Simulation summary

Zr2TiAl3 intermetallic [R-3m] was studied in r2SCAN meta-GGA, where its unit cell volume (hexagonal axes) equals 330.7 Å³ and its number of atoms in the cell equals 18.